First-principles data

La2Au4ZnBi in P-3m1; r²SCAN; partial DOS of La 5d states at EF per eV and La atom 0.57; partial DOS of La 4f states at EF per eV and La atom 0.075; partial DOS of Au 5d states at EF per eV and Au atom 0.045; partial DOS of Zn 3d states at EF per eV and Zn atom 0.005; partial DOS of Bi 6s states at EF per eV and Bi atom 0.031; partial DOS of Bi 6p states at EF per eV and Bi atom 0.42
SrAg4Ga2 in P42/mnm; r²SCAN; mean Sr Bader volume 19.3 Å^3; mean Ag Bader volume 20.9 Å^3; mean Ga Bader volume 18.9 Å^3